Calculated properties

Q: What does r2SCAN give for CrSi3 (P21/m, #11)?
A: The magnetic moment per formula unit is 0.00 μB.

Task: estimate the r2SCAN result for Sn7Ti8TlF48 (P4/mmm, #123).
Answer: magnetic moment per formula unit 0.00 μB

Task: estimate the r2SCAN result for CdAu2Sc (Fm-3m, #225).
Answer: magnetic moment per formula unit 0.00 μB

Q: What does r2SCAN+U give for CuSr2F6 (Cmce, #64) (remark: the magnetic order is undecided)?
A: The magnetic moment per formula unit is 1.00 μB.

Task: estimate the r2SCAN result for Ir6Sr4O19 (I23, #197).
Answer: magnetic moment per formula unit 0.00 μB

Q: What does r2SCAN+rVV10 give for HCl (P213, #198)?
A: The magnetic moment per formula unit is 0.00 μB.

Q: What does r2SCAN give for ferroelectric TaLiO3?
A: The magnetic moment per formula unit is 0.00 μB.

Q: What does r2SCAN give for CsWO3(IO3) (Pna21)?
A: The magnetic moment per formula unit is 0.00 μB.

Task: estimate the r2SCANh result for CrAs2O7 (P1, #1).
Answer: magnetic moment per formula unit 2.0 μB

Q: What does HSE06 give for Co2PtNi (I4/mmm) (remark: another spin order may be lower)?
A: The magnetic moment per formula unit is 5.25 μB.

Q: What does r2SCAN+U give for Mn3CuLa4O12 (P-1, #2)?
A: The magnetic moment per formula unit is 10.0 μB.

Q: What does r2SCAN+U give for LaAgTiO4 (P4/nmm)?
A: The magnetic moment per formula unit is 0.00 μB.

Q: What does LDA give for OsW5Si2 (P4mm, #99)?
A: The magnetic moment per formula unit is 0.00 μB.

Task: estimate the r2SCAN result for Ca3GeN3 (R-3, #148).
Answer: magnetic moment per formula unit 0.00 μB

Task: estimate the r2SCAN+rVV10 result for β′-As2Te3 (P21/m).
Answer: magnetic moment per formula unit 0.00 μB

Q: What does HSE06 give for CaLi2SiO4 (I-42m, #121)?
A: The magnetic moment per formula unit is 0.00 μB.